First-principles data

crystal & space group & method & surface energy σ [J m-2] \\
\hline
Mg3Ga2Se6(100) & C2, #5 & r2SCAN & 0.51 \\